Simulation summary

| Compound | Symmetry | Method | Density [g/cm³] | Mean distance to the nearest neighbour [Å] | Lattice constant a [Å] | Lattice constant c [Å] | Mean distance from the Zn site to its 4 nearest neighbours [Å] |
|---|---|---|---|---|---|---|---|
| YZnBC | P4/nmm | r²SCAN | 5.555 | 1.910 | 3.617 | 8.094 | 2.318 |